Ta₂Mn₃Ge (space group P6₃/mmc) | r2SCAN | L* 79 | a* 0.00 | yellowness (b*) 2 | C* value in CIELAB color space 2
Ti₆PtC₄ (space group Cmcm) | r2SCAN | L* 74 | a* 0.00 | yellowness (b*) -1 | C* value in CIELAB color space 1
Mg13Ga16 (space group I-43m) | r2SCAN | L* 93 | a* 0.00 | yellowness (b*) 0.00 | C* value in CIELAB color space 0.00
Hf₂Rh₃Zn₂ (space group C2/m) | r2SCAN | L* 75 | a* 0.00 | yellowness (b*) 7 | C* value in CIELAB color space 7
BaMnGa₂Ge (space group P4/mmm) | r2SCAN | L* 76 | a* 3 | yellowness (b*) 0.00 | C* value in CIELAB color space 3
YTaFe₄ (space group F4̄3m) | r2SCAN | L* 81 | a* 2 | yellowness (b*) 2 | C* value in CIELAB color space 3
La2NiPdGe2 (space group P-6m2) | r2SCAN | L* 71 | a* 7 | yellowness (b*) 5 | C* value in CIELAB color space 8
Ti₄MnRh₅ (space group P4/mmm) | r2SCAN | L* 74 | a* 1 | yellowness (b*) -3 | C* value in CIELAB color space 3
ScHf₂AlC (space group P4/mmm) | r2SCAN | L* 76 | a* 0.00 | yellowness (b*) -6 | C* value in CIELAB color space 6
Na₃Tl₂TaSe₆ (space group C2/m) | r²SCAN+rVV10 | L* 59 | a* 2 | yellowness (b*) 6 | C* value in CIELAB color space 6
Cu₂AgAu₈ (space group Cmmm) | r2SCAN | L* 84 | a* 5 | yellowness (b*) 12 | C* value in CIELAB color space 13
La₄AgAl₃ (space group P4/mmm) | r2SCAN | L* 82 | a* 2 | yellowness (b*) -3 | C* value in CIELAB color space 3
La₅Sn₂N₂ (space group P4/mmm) | r²SCAN+rVV10 | L* 71 | a* 0.00 | yellowness (b*) 1 | C* value in CIELAB color space 1
WRu₃ (space group Imm2) | r2SCAN | L* 85 | a* 0.00 | yellowness (b*) -1 | C* value in CIELAB color space 1
DyZn₅Al₃ (space group I4/mmm) | r2SCAN | L* 86 | a* 1 | yellowness (b*) -1 | C* value in CIELAB color space 2
ordered TiNiCuIn₀.₅Al₀.₅ (space group P4̄m2) | r2SCAN | L* 72 | a* -2 | yellowness (b*) 1 | C* value in CIELAB color space 3